Simulation summary

delta′-NbN, dilute Pd dopant by r²SCAN -> solution energy of Pd on the Nb site 2.56 eV, Nb-site substitutional solution enthalpy of Pd at solute saturation 2.70 eV, volume change per Pd atom substituting for Nb 1.7 Å3